{"formula": "BaLaIn intermetallic", "sg": "P4/nmm, tetragonal", "xc": "r²SCAN", "real part of the dielectric function at 633 nm": 0.28, "imaginary part of the relative permittivity at 633 nm": 15}
{"formula": "iridium platinum germanide (IrPtGe)", "sg": "F-43m, cubic", "xc": "r²SCAN", "absorption cross section per unit volume of a small sphere in water from 400 to 700 nm [μm²/μm³]": 21, "absorption cross section per unit volume of a small sphere in water from 700 to 1350 nm [μm²/μm³]": 5.8}